Calculated properties

With DFT (r2SCAN), we obtain for MgAlGe (space group P4/nmm) a unit cell volume (6 atoms) of 112.3 Å³. With r2SCAN+rVV10, we obtain for germanium monoxide (space group I4/m) a unit cell volume of 271.7 Å³ and a number of atoms in the cell of 16.